Simulation summary

r2SCAN+rVV10 with HSE06 band edges run on orthorhombic CH10AlFN2O6P2 (Cmcm, #63), Vac_O defect, 16h site at (0.08, 0.16, 0.57) (remark: further charges may be stable) finished: unpaired electrons (charge +2) = 0.00, unpaired electrons (charge +1) = 1, unpaired electrons (charge 0) = 0.00
r2SCAN+rVV10 with HSE06 band edges run on monoclinic C2H9BKN (P21/c, #14), Vac_H defect, atomic position 4e: 0.1, 0.54, 0.23 (remark: further charges may be stable) finished: unpaired electrons (charge +1) = 0.00, unpaired electrons (charge 0) = 1, unpaired electrons (charge -1) = 0.00
r2SCAN with HSE06 band edges run on cubic Lu2O7Sn2 (Fd-3m, #227), Vac_Sn defect finished: unpaired electrons (charge -2) = 0.00, unpaired electrons (charge -3) = 1, unpaired electrons (charge -4) = 0.00
r2SCAN with HSE06 band edges run on monoclinic BeP2 (C2/c, #15), Ge_P defect, atomic position 4e: 0, 0.56, 0.25 finished: unpaired electrons (charge 0) = 1, unpaired electrons (charge -1) = 0.00
r2SCAN with HSE06 band edges run on orthorhombic Ba3O7Ti2 (Fmm2, #42), Ba_i defect (remark: further charges may be stable) finished: unpaired electrons (charge +2) = 0.00, unpaired electrons (charge +1) = 1
r2SCAN+rVV10 with HSE06 band edges run on monoclinic ClInS4Sb2 (C2/m, #12), Vac_In defect (remark: further charges may be stable) finished: unpaired electrons (charge +3) = 0.00, unpaired electrons (charge +2) = 1, unpaired electrons (charge +1) = 0.00, unpaired electrons (charge -3) = 0.00
r2SCAN with HSE06 band edges run on tetragonal BaLa2O5Pt (P4/mbm, #127), Pt_La defect finished: unpaired electrons (charge +1) = 0.00, unpaired electrons (charge 0) = 1, unpaired electrons (charge -1) = 0.00, unpaired electrons (charge -2) = 1, unpaired electrons (charge -3) = 0.00
r2SCAN with HSE06 band edges run on zircon-type ScAsO4 (I41/amd), Sc on As's site finished: unpaired electrons (charge +3) = 1, unpaired electrons (charge +1) = 1, unpaired electrons (charge 0) = 0.00, unpaired electrons (charge -2) = 0.00